DFT-r2SCAN run on hexagonal La₂HTe₂F (P6̄m2, #187) finished: occupation n_5s per Te atom = 1.7, Te 5s-band center vs. VBM (occupied states) = -9.83 eV, occupation n_5p per Te atom = 4.5, Te 5p-band center vs. VBM (occupied states) = -1.32 eV, occupation n_2p per F atom = 5.5, F 2p-band center vs. VBM (occupied states) = -5.60 eV
DFT-r2SCAN run on hexagonal Sc₄AuSiC₂ (P6̄m2, #187) finished: occupation n_3d per Sc atom = 1.8, occupation n_5d per Au atom = 9.7, mean energy of the filled gold 5d states measured from the Fermi level = -5.20 eV, occupation n_3p per Si atom = 3.0, mean energy of the filled silicon 3p states measured from the Fermi level = -2.07 eV, occupation n_2p per C atom = 3.5
DFT-r2SCAN run on 14H-silicon carbide finished: occupation n_3p per Si atom = 2.0, occupation n_2p per C atom = 3.8, C 2p-band center vs. VBM (occupied states) = -3.66 eV
DFT-r2SCAN run on monoclinic La₈IrPt₂C (P2/m, #10) finished: occupation n_5d per Pt atom = 8.8, mean energy of the filled platinum 5d states measured from the Fermi level = -3.93 eV, occupation n_2p per C atom = 3.1, mean energy of the filled carbon 2p states measured from the Fermi level = -1.86 eV
DFT-r2SCAN run on monoclinic Pd₆CuGa₅ (P2/m, #10) finished: occupation n_4p per Ga atom = 2.2, mean energy of the filled gallium 4p states measured from the Fermi level = -4.26 eV
DFT-r2SCAN run on tetragonal Mg₅Rh₄Pt (P4/mmm, #123) finished: occupation n_4d per Rh atom = 8.9, mean energy of the filled rhodium 4d states measured from the Fermi level = -1.74 eV, occupation n_5d per Pt atom = 9.4, mean energy of the filled platinum 5d states measured from the Fermi level = -3.16 eV
r2SCAN+rVV10 run on cubic sodium antimonide finished: occupation n_5s per Sb atom = 1.7, Sb 5s-band center vs. VBM (occupied states) = -7.96 eV, occupation n_5p per Sb atom = 4.8, Sb 5p-band center vs. VBM (occupied states) = -1.05 eV
DFT-r2SCAN run on orthorhombic UAu₂Al (Pnma, #62) finished: occupation n_3p per Al atom = 2.4, mean energy of the filled aluminum 3p states measured from the Fermi level = -3.27 eV
DFT-r2SCAN run on tetragonal Cs₄WF₁₀ (I4, #79) finished: occupation n_5p per Cs atom = 5.9, Cs 5p-band center vs. VBM (occupied states) = -5.34 eV, occupation n_5d per W atom = 2.6, W 5d-band center vs. VBM (occupied states) = -5.85 eV, occupation n_2p per F atom = 5.6, F 2p-band center vs. VBM (occupied states) = -2.75 eV
DFT-r2SCAN run on orthorhombic EuHfS₃ (Pnma, #62) finished: occupation n_5d per Eu atom = 1.4, occupation n_4f per Eu atom = 6.9, Eu 4f-band center vs. VBM (occupied states) = -0.10 eV, occupation n_5d per Hf atom = 2.6, occupation n_3p per S atom = 4.7, S 3p-band center vs. VBM (occupied states) = -3.88 eV
r2SCAN+rVV10 run on monoclinic Ba₂CuP₂ (C2/m, #12) finished: occupation n_5p per Ba atom = 6.0, mean energy of the filled barium 5p states measured from the Fermi level = -13.84 eV, occupation n_3d per Cu atom = 9.8, mean energy of the filled copper 3d states measured from the Fermi level = -3.38 eV, occupation n_3p per P atom = 4.6, mean energy of the filled phosphorus 3p states measured from the Fermi level = -2.68 eV
DFT-r2SCAN run on trigonal BaYAgF₆ (P3̄1c, #163) finished: occupation n_2p per F atom = 5.7, F 2p-band center vs. VBM (occupied states) = -3.40 eV
r2SCAN+rVV10 run on cubic Fr₂LiCmBr₆ (Fm3̄m, #225) finished: Cm 6d orbital occupancy per atom = 1.8, Cm 5f orbital occupancy per atom = 7.1, centre of the filled Cm 5f band with respect to the valence band maximum = -1.70 eV, occupation n_4p per Br atom = 5.5, Br 4p-band center vs. VBM (occupied states) = -1.26 eV
r2SCAN+rVV10 run on monoclinic Na₂InNpSe₄ (P2/m, #10) finished: occupation n_5s per In atom = 1.0, mean energy of the filled indium 5s states measured from the Fermi level = -6.55 eV, occupation n_5p per In atom = 1.5, occupation n_6d per Np atom = 2.0, occupation n_5f per Np atom = 4.2, mean energy of the filled neptunium 5f states measured from the Fermi level = -0.87 eV
r2SCAN+rVV10 run on orthorhombic Fr₂KInAs₂ (Ibam, #72) finished: occupation n_3p per K atom = 6.0, K 3p-band center vs. VBM (occupied states) = -14.50 eV, occupation n_5s per In atom = 1.1, In 5s-band center vs. VBM (occupied states) = -5.15 eV, occupation n_5p per In atom = 1.8, occupation n_4s per As atom = 1.7
DFT-r2SCAN run on orthorhombic Y₂CuSn₄ (Amm2, #38) finished: occupation n_5p per Sn atom = 2.8, mean energy of the filled tin 5p states measured from the Fermi level = -3.01 eV
DFT-r2SCAN run on tetragonal Co₂ZnAl (P4/mmm, #123) finished: occupation n_3d per Co atom = 8.1, mean energy of the filled cobalt 3d states measured from the Fermi level = -1.72 eV, occupation n_3d per Zn atom = 9.9, mean energy of the filled zinc 3d states measured from the Fermi level = -7.24 eV, occupation n_3p per Al atom = 2.6, mean energy of the filled aluminum 3p states measured from the Fermi level = -4.04 eV
r2SCAN+rVV10 run on rhombohedral Cs₈Au₃Br₄F (R3̄m, #166) finished: occupation n_2p per F atom = 5.8, F 2p-band center vs. VBM (occupied states) = -1.71 eV
DFT-r2SCAN run on Ni5GaAl2 (Cmmm) finished: occupation n_3d per Ni atom = 8.9, mean energy of the filled nickel 3d states measured from the Fermi level = -2.25 eV, occupation n_4s per Ga atom = 1.1, mean energy of the filled gallium 4s states measured from the Fermi level = -7.94 eV, occupation n_4p per Ga atom = 2.6, mean energy of the filled gallium 4p states measured from the Fermi level = -4.60 eV
r2SCAN+rVV10 run on triclinic C₁₃H₁₅CuN₃O₆S (P1̄, #2) finished: occupation n_2p per C atom = 2.6, C 2p-band center vs. VBM (occupied states) = -5.44 eV, occupation n_2p per O atom = 4.9, O 2p-band center vs. VBM (occupied states) = -3.57 eV, occupation n_3p per S atom = 1.3, S 3p-band center vs. VBM (occupied states) = -6.50 eV
DFT-r2SCAN run on triclinic lithium sodium carbonate (NaLiCO₃) (P1, #1) finished: occupation n_2p per C atom = 1.4, C 2p-band center vs. VBM (occupied states) = -6.01 eV, occupation n_2p per O atom = 4.9, O 2p-band center vs. VBM (occupied states) = -3.10 eV
DFT-r2SCAN run on monoclinic La₂PdGa₂ (C2/m, #12) finished: occupation n_5d per La atom = 2.0, mean energy of the filled lanthanum 5d states measured from the Fermi level = -1.89 eV, occupation n_4f per La atom = 0.1, mean energy of the filled lanthanum 4f states measured from the Fermi level = -1.33 eV, occupation n_4d per Pd atom = 9.2, mean energy of the filled palladium 4d states measured from the Fermi level = -3.19 eV
DFT-r2SCAN run on Yb3BiRu4O14 (R-3m) finished: occupation n_6p per Bi atom = 1.2, mean energy of the filled bismuth 6p states measured from the Fermi level = -5.22 eV, occupation n_4d per Ru atom = 5.8, mean energy of the filled ruthenium 4d states measured from the Fermi level = -3.83 eV, occupation n_2p per O atom = 4.9, mean energy of the filled oxygen 2p states measured from the Fermi level = -4.42 eV
DFT-r2SCAN run on tetragonal Y₂Rh₅B₂Sb (P4/mbm, #127) finished: occupation n_4d per Y atom = 2.0, mean energy of the filled yttrium 4d states measured from the Fermi level = -3.53 eV, occupation n_4d per Rh atom = 8.3, mean energy of the filled rhodium 4d states measured from the Fermi level = -3.25 eV, occupation n_2p per B atom = 2.4, mean energy of the filled boron 2p states measured from the Fermi level = -4.31 eV